Compound  Space group  Case  Method  Result  expt.
RbScO2  #194  -  HSE06, of the electrons alone, at long wavelengths  birefringence 0.093; refractive index 1.880  -
α-boron suboxide  -  -0.8% uniaxial deformation along [1-100]  DFT-PBEsol  static dielectric constant 6.4  -
NbPN3  #15  -  DFT (r2SCAN)  calculated band gap 0.00 eV  -
rutile tin dioxide  #136  +0.75% isotropic strain within the (001) plane  HSE06@PBE  calculated band gap 2.67 eV  SnO2 (P42/mnm): band gap = 3.5 eV (n-type electrode)